First-principles data

## In1 O1 Y2 in R$\bar{3}$m
LAK results
unit-cell volume (hexagonal axes, 12 atoms): 258.8 Å³
volume per atom: 21.57 Å³

## tetragonal perovskite strontium zirconium trioxide
vdW-DF-C09 results
cell volume (Z = 4): 276.3 Å³

## kesterite Ag$_2$ZnSnTe$_4$
r2SCAN+rVV10 results
cell volume: 505.3 Å³
number of atoms in the cell: 16

## HfPd3 in Pm-3m
DFT-r2SCAN results
unit cell volume (Z = 1): 63.08 Å³
volume per atom: 15.77 Å³

## Hf1 Mg1 Zn1 in P4/nmm
DFT-r2SCAN results
cell volume (6 atoms): 114.8 Å³

## Ag2 Se3 Si1 in Cmc2$_1$
DFT-PBE results
conventional cell volume: 611.0 Å³
number of formula units Z: 4
volume per atom: 25.46 Å³

## Cd6 S1 Se4 Te1 in P3m1
Stillinger-Weber (force field) results
cell volume (Z = 1): 337.7 Å³
volume per atom: 28.15 Å³

## Au1 H2 P1 in P4$_1$
r2SCAN+rVV10 results
unit cell volume: 244.8 Å³
number of formula units Z: 4
volume per atom: 15.30 Å³